DFT results

CInNbTa (P-6m2)
functional: PET-MAD-S 1.6 (machine-learned potential)
wavenumber of the lowest-lying optical phonon at the Brillouin zone centre (negative if imaginary): 49.52 1/cm

Mn2Sb2Sr (P-3m1)
functional: r2SCAN meta-GGA
remark: not the ground state; doubtful: it relaxed to a cell whose proportions differ from the given one's by over 8%
wavenumber of the lowest-lying optical phonon at the Brillouin zone centre (negative if imaginary): 62.15 1/cm

B2Cr (R-3m)
functional: HSE06 hybrid DFT
wavenumber of the lowest-lying optical phonon at the Brillouin zone centre (negative if imaginary): 288.1 1/cm

Ag2BaGeSSe3 (P1), uniaxial [100] strain of +1%
functional: PET-OMat-S (machine-learned potential)
wavenumber of the lowest-lying optical phonon at the Brillouin zone centre (negative if imaginary): 32.35 1/cm

C15 NbCr2 (Fd-3m), -1.6% uniaxial strain along [001]
functional: r2SCAN meta-GGA
wavenumber of the lowest-lying optical phonon at the Brillouin zone centre (negative if imaginary): 195.4 1/cm

Cu2GaZr (Fm-3m)
functional: SevenNet-0 (machine-learned potential)
wavenumber of the lowest-lying optical phonon at the Brillouin zone centre (negative if imaginary): 104.2 1/cm

NbW3Al4 (Pm)
functional: GGA-PBEsol
wavenumber of the lowest-lying optical phonon at the Brillouin zone centre (negative if imaginary): 75.87 1/cm

Cs3RbTe2 (P-4m2), -1.5% biaxial strain in the (001) plane
functional: GGA-PBEsol
wavenumber of the lowest-lying optical phonon at the Brillouin zone centre (negative if imaginary): 37.82 1/cm
average electronic part of the relative permittivity: 3.650
orientationally averaged refractive index in the long-wavelength limit: 1.911
n_e − n_o: 0.011

CuGaRhTi (F-43m), biaxially strained by -1.2% in the (111) plane
functional: GGA-PBEsol
wavenumber of the lowest-lying optical phonon at the Brillouin zone centre (negative if imaginary): 112.4 1/cm

L12 TaCo3 (Pm-3m), +2.4% biaxial strain in the (111) plane
functional: HISS+SOC
wavenumber of the lowest-lying optical phonon at the Brillouin zone centre (negative if imaginary): 166.1 1/cm

SrMgAgSn2 (I-4m2), +1.5% uniaxial strain along [001]
functional: GGA-PBEsol
wavenumber of the lowest-lying optical phonon at the Brillouin zone centre (negative if imaginary): 42.35 1/cm

CoFeTiV (F-43m)
functional: MACE-MPA-0 (machine-learned potential)
wavenumber of the lowest-lying optical phonon at the Brillouin zone centre (negative if imaginary): 167.7 1/cm

Cu2SiO3 (Cmc21)
functional: SevenNet-0 (machine-learned potential)
remark: doubtful
wavenumber of the lowest-lying optical phonon at the Brillouin zone centre (negative if imaginary): 35.88 1/cm

LiAg2SbS4 (I-4)
functional: GGA-PBEsol
wavenumber of the lowest-lying optical phonon at the Brillouin zone centre (negative if imaginary): 27.70 1/cm

ordered ZnS0.5Se0.5 (I-42d), biaxially strained by +1% in the (110) plane
functional: BLYP
remark: doubtful: the differences between the cells may be largely numerical noise or rounding
wavenumber of the lowest-lying optical phonon at the Brillouin zone centre (negative if imaginary): 77.16 1/cm

ordered Mg0.75Zn0.25O (Pm-3m), biaxially strained by +1% in the (001) plane
functional: GGA-PBEsol
wavenumber of the lowest-lying optical phonon at the Brillouin zone centre (negative if imaginary): 174.0 1/cm
directionally averaged lattice thermal conductivity κ_L at 300 K: 18.65 W/mK
lattice thermal conductivity κ_⊥ (normal to c) at 300 K: 17.87 W/mK
lattice thermal conductivity κ_L along c at 300 K: 20.21 W/mK
average κ_L at 300 K (isotopically pure): 19.26 W/mK